Hf2ON2 [P1], interstitial N / r2SCAN with HSE06 band edges (remark: further charges may be stable) / ZPL position for hole capture by a center of charge -1 1.61 eV / lattice relaxation energy for hole capture by the -1 charge state 1.04 eV
CaSc2O4 [Fd-3m], Li on Ca's site / r2SCAN with HSE06 band edges / E_ZPL (electron capture, initial charge 0) 4.52 eV / lattice relaxation energy for electron capture by the 0 charge state 1.27 eV / mean energy of the phonons coupled to electron capture by a center of charge 0 57 meV / lower limit on the Huang–Rhys factor for electron capture by a center of charge 0 22.2 / classical nonradiative multiphonon (NMP) barrier for electron capture in charge state 0 2.08 eV / luminescence band maximum for radiative capture of an electron by the defect with charge 0 3.25 eV